* rhombohedral F1 La2 N1 (R-3m, no. 166): DFT (r2SCAN) occupation n_2p per F atom 5.5, centre of gravity of the occupied F 2p states with respect to the Fermi energy -8.32 eV
* orthorhombic Co1 Sn3 Y1 (Cmmm, no. 65): DFT (r2SCAN) occupation n_5p per Sn atom 2.8, centre of gravity of the occupied Sn 5p states with respect to the Fermi energy -3.16 eV
* orthorhombic ordered Ba1.5Sr1.5Ge2 (Amm2, no. 38): DFT (r2SCAN) occupation n_5p per Ba atom 6.0, centre of gravity of the occupied Ba 5p states with respect to the Fermi energy -13.72 eV, occupation n_4s per Ge atom 1.7, centre of gravity of the occupied Ge 4s states with respect to the Fermi energy -7.51 eV, occupation n_4p per Ge atom 3.8, centre of gravity of the occupied Ge 4p states with respect to the Fermi energy -1.31 eV
* rhombohedral K1 P3 Zn4 (R-3m, no. 166): DFT (r2SCAN) occupation n_3p per K atom 6.0, potassium 3p band centre (filled states only, valence band top at zero) -14.69 eV, occupation n_3d per Zn atom 10, zinc 3d band centre (filled states only, valence band top at zero) -7.43 eV, occupation n_3p per P atom 4.8, phosphorus 3p band centre (filled states only, valence band top at zero) -2.96 eV
* monoclinic dichromium nitride (Cr2N) (P2_1/c, no. 14): DFT (r2SCAN) occupation n_3d per Cr atom 4.8, centre of gravity of the occupied Cr 3d states with respect to the Fermi energy -2.63 eV, occupation n_2p per N atom 4.2, centre of gravity of the occupied N 2p states with respect to the Fermi energy -6.26 eV
* TlSe2F9 (P-1): r²SCAN+rVV10 occupation n_2p per F atom 5.4, fluorine 2p band centre (filled states only, valence band top at zero) -3.31 eV
* monoclinic potassium dichloroiodate (KICl2) (P2_1/c, no. 14): r²SCAN+rVV10 occupation n_3p per K atom 6.0, potassium 3p band centre (filled states only, valence band top at zero) -12.09 eV, occupation n_5p per I atom 4.8, iodine 5p band centre (filled states only, valence band top at zero) -1.54 eV, occupation n_3p per Cl atom 5.5, chlorine 3p band centre (filled states only, valence band top at zero) -2.11 eV
* tetragonal Ag2 Cu1 Y3 (P4/mmm, no. 123): DFT (r2SCAN) occupation n_4d per Y atom 2.2, centre of gravity of the occupied Y 4d states with respect to the Fermi energy -1.87 eV, occupation n_3d per Cu atom 9.7, centre of gravity of the occupied Cu 3d states with respect to the Fermi energy -3.05 eV, occupation n_4d per Ag atom 9.7, centre of gravity of the occupied Ag 4d states with respect to the Fermi energy -5.28 eV
* BaCeS3 (Pnma): r²SCAN+rVV10 occupation n_5p per Ba atom 6.0, barium 5p band centre (filled states only, valence band top at zero) -11.71 eV, occupation n_5d per Ce atom 2.2, occupation n_4f per Ce atom 1.0, cerium 4f band centre (filled states only, valence band top at zero) -0.68 eV, occupation n_3p per S atom 4.8
* CaLaCuSn (F-43m): DFT (r2SCAN) occupation n_5s per Sn atom 1.5, centre of gravity of the occupied Sn 5s states with respect to the Fermi energy -7.46 eV, occupation n_5p per Sn atom 3.4, centre of gravity of the occupied Sn 5p states with respect to the Fermi energy -2.02 eV
* YAuSe2 (Ama2): DFT (r2SCAN) occupation n_4d per Y atom 1.8, occupation n_5d per Au atom 9.5, gold 5d band centre (filled states only, valence band top at zero) -3.62 eV, occupation n_4p per Se atom 4.7, selenium 4p band centre (filled states only, valence band top at zero) -2.61 eV
* tetragonal Ag1 Au4 Ba2 Ga3 (P-4m2, no. 115): DFT (r2SCAN) occupation n_5p per Ba atom 6.0, centre of gravity of the occupied Ba 5p states with respect to the Fermi energy -13.71 eV, occupation n_4d per Ag atom 9.9, centre of gravity of the occupied Ag 4d states with respect to the Fermi energy -4.75 eV, occupation n_5d per Au atom 9.7, centre of gravity of the occupied Au 5d states with respect to the Fermi energy -4.83 eV
* hexagonal Pd6 Sb1 Sn2 (P-62m, no. 189): DFT (r2SCAN) occupation n_5s per Sb atom 1.6, centre of gravity of the occupied Sb 5s states with respect to the Fermi energy -10.47 eV, occupation n_5p per Sb atom 3.3, centre of gravity of the occupied Sb 5p states with respect to the Fermi energy -4.72 eV
* orthorhombic Ge1 Ru1 Tm1 (Pnma, no. 62): DFT (r2SCAN) occupation n_5d per Tm atom 2.1, centre of gravity of the occupied Tm 5d states with respect to the Fermi energy -2.43 eV, occupation n_4d per Ru atom 7.5, centre of gravity of the occupied Ru 4d states with respect to the Fermi energy -2.07 eV, occupation n_4s per Ge atom 1.3, centre of gravity of the occupied Ge 4s states with respect to the Fermi energy -9.17 eV
* tetragonal Ba1 Pd2 Zn9 (I4_1/amd, no. 141): DFT (r2SCAN) occupation n_5p per Ba atom 6.0, centre of gravity of the occupied Ba 5p states with respect to the Fermi energy -13.42 eV, occupation n_4d per Pd atom 9.6, centre of gravity of the occupied Pd 4d states with respect to the Fermi energy -3.36 eV, occupation n_3d per Zn atom 10, centre of gravity of the occupied Zn 3d states with respect to the Fermi energy -7.46 eV
* monoclinic La5 Sb1 Te5 (C2/m, no. 12): r²SCAN+rVV10 occupation n_5d per La atom 2.0, occupation n_4f per La atom 0.2, centre of gravity of the occupied La 4f states with respect to the Fermi energy -2.38 eV, occupation n_5s per Sb atom 1.5, centre of gravity of the occupied Sb 5s states with respect to the Fermi energy -9.34 eV, occupation n_5p per Sb atom 3.7
* Sn2VF8 (C2/m): r²SCAN+U+rVV10 occupation n_5s per Sn atom 1.8, tin 5s band centre (filled states only, valence band top at zero) -3.21 eV, occupation n_5p per Sn atom 0.8, tin 5p band centre (filled states only, valence band top at zero) -4.14 eV, occupation n_3d per V atom 2.7, vanadium 3d band centre (filled states only, valence band top at zero) -4.10 eV
* hexagonal C2 S1 Ti3 (P6_3/mmc, no. 194): DFT (r2SCAN) occupation n_3d per Ti atom 2.8, centre of gravity of the occupied Ti 3d states with respect to the Fermi energy -3.38 eV, occupation n_2p per C atom 3.4, centre of gravity of the occupied C 2p states with respect to the Fermi energy -3.60 eV, occupation n_3p per S atom 4.7, centre of gravity of the occupied S 3p states with respect to the Fermi energy -5.17 eV
* HfNb2Sb (Cmcm): DFT (r2SCAN) occupation n_5d per Hf atom 3.3, centre of gravity of the occupied Hf 5d states with respect to the Fermi energy -2.30 eV, occupation n_4d per Nb atom 4.3, centre of gravity of the occupied Nb 4d states with respect to the Fermi energy -1.83 eV, occupation n_5s per Sb atom 1.4, centre of gravity of the occupied Sb 5s states with respect to the Fermi energy -10.78 eV
* triclinic Hg1 Np1 O6 Zn2 (P-1, no. 2): DFT (r2SCAN) occupation n_5d per Hg atom 9.7, mercury 5d band centre (filled states only, valence band top at zero) -5.99 eV, occupation n_3d per Zn atom 9.9, zinc 3d band centre (filled states only, valence band top at zero) -4.95 eV, occupation n_6d per Np atom 1.7, neptunium 6d band centre (filled states only, valence band top at zero) -3.78 eV
* Fe2RuGe (Pmmm): DFT (r2SCAN) occupation n_4p per Ge atom 3.0, centre of gravity of the occupied Ge 4p states with respect to the Fermi energy -4.78 eV
* orthorhombic Cu1 Ga4 Pt1 Y2 (Amm2, no. 38): DFT (r2SCAN) occupation n_4s per Ga atom 1.1, centre of gravity of the occupied Ga 4s states with respect to the Fermi energy -6.93 eV, occupation n_4p per Ga atom 2.3, centre of gravity of the occupied Ga 4p states with respect to the Fermi energy -3.23 eV
* tetragonal Ag1 In3 La1 (I4mm, no. 107): DFT (r2SCAN) occupation n_5s per In atom 1.1, centre of gravity of the occupied In 5s states with respect to the Fermi energy -5.80 eV, occupation n_5p per In atom 2.2, centre of gravity of the occupied In 5p states with respect to the Fermi energy -2.91 eV
* YScPt2Ga4 (Amm2): DFT (r2SCAN) occupation n_4d per Y atom 2.1, centre of gravity of the occupied Y 4d states with respect to the Fermi energy -2.86 eV, occupation n_3d per Sc atom 1.8, centre of gravity of the occupied Sc 3d states with respect to the Fermi energy -2.02 eV, occupation n_5d per Pt atom 8.9, centre of gravity of the occupied Pt 5d states with respect to the Fermi energy -3.82 eV
* Sr2LaBiO6 (C2/m): DFT (r2SCAN) occupation n_5d per La atom 1.3, lanthanum 5d band centre (filled states only, valence band top at zero) -2.03 eV, occupation n_4f per La atom 0.3, lanthanum 4f band centre (filled states only, valence band top at zero) -1.04 eV, occupation n_6s per Bi atom 1.0, bismuth 6s band centre (filled states only, valence band top at zero) -7.95 eV
* triclinic Ga4 In3 Sn2 (P-1, no. 2): DFT (r2SCAN) occupation n_4p per Ga atom 2.0, centre of gravity of the occupied Ga 4p states with respect to the Fermi energy -3.78 eV, occupation n_5s per Sn atom 1.5, centre of gravity of the occupied Sn 5s states with respect to the Fermi energy -6.70 eV, occupation n_5p per Sn atom 2.3, centre of gravity of the occupied Sn 5p states with respect to the Fermi energy -3.28 eV
* Ca2Pt4Ga3Ge (P-4m2): DFT (r2SCAN) occupation n_5d per Pt atom 9.0, centre of gravity of the occupied Pt 5d states with respect to the Fermi energy -3.77 eV, occupation n_4s per Ga atom 1.3, centre of gravity of the occupied Ga 4s states with respect to the Fermi energy -6.89 eV, occupation n_4p per Ga atom 2.4, centre of gravity of the occupied Ga 4p states with respect to the Fermi energy -3.57 eV
* rhombohedral Rh12 V6 Zn1 (R-3, no. 148): DFT (r2SCAN) occupation n_3d per V atom 3.8, centre of gravity of the occupied V 3d states with respect to the Fermi energy -2.26 eV, occupation n_4d per Rh atom 8.2, centre of gravity of the occupied Rh 4d states with respect to the Fermi energy -3.15 eV, occupation n_3d per Zn atom 10, centre of gravity of the occupied Zn 3d states with respect to the Fermi energy -7.14 eV
* Cu2PdSiS4 (I-42m): DFT (r2SCAN) occupation n_3d per Cu atom 9.7, centre of gravity of the occupied Cu 3d states with respect to the Fermi energy -2.27 eV, occupation n_4d per Pd atom 9.1, centre of gravity of the occupied Pd 4d states with respect to the Fermi energy -2.45 eV, occupation n_3p per Si atom 2.2, occupation n_3p per S atom 4.7
* tetragonal Bi1 In1 Ni6 (P4/mmm, no. 123): DFT (r2SCAN) occupation n_3d per Ni atom 8.9, centre of gravity of the occupied Ni 3d states with respect to the Fermi energy -1.65 eV, occupation n_5s per In atom 1.3, centre of gravity of the occupied In 5s states with respect to the Fermi energy -6.66 eV, occupation n_5p per In atom 2.5, centre of gravity of the occupied In 5p states with respect to the Fermi energy -3.98 eV
* BiClF8 (P-1): r²SCAN+rVV10 occupation n_2p per F atom 5.4, fluorine 2p band centre (filled states only, valence band top at zero) -2.23 eV
* trigonal F6 K2 Te1 (P31c, no. 159): DFT (r2SCAN) occupation n_3p per K atom 6.0, potassium 3p band centre (filled states only, valence band top at zero) -10.69 eV, occupation n_5s per Te atom 1.6, tellurium 5s band centre (filled states only, valence band top at zero) -7.98 eV, occupation n_5p per Te atom 1.5, tellurium 5p band centre (filled states only, valence band top at zero) -5.17 eV